According to r2SCAN meta-GGA, Ta₄V₅Cr₃ in No. 187 has a density of 10.85 g/cm3, a signed distance to the hull of all other phases (positive above) of 42 meV atom⁻¹, an atomisation energy per atom of 5.55 eV atom⁻¹ and a D(E_F) of 0.50 per eV per atom. At the r2SCAN with HSE06 band edges level, Mn on Cu's site in chalcopyrite CuAlS2 in I-42d (in the growth that favours it most) shows an energy of formation for net charge 0 with the electron chemical potential at the VBM of 1.50 eV, an energy of formation for net charge -1 with the electron chemical potential at the VBM of 4.99 eV, an energy of formation for net charge -2 with the electron chemical potential at the VBM of 8.05 eV and an energy of formation for net charge -3 with the electron chemical potential at the VBM of 11.79 eV.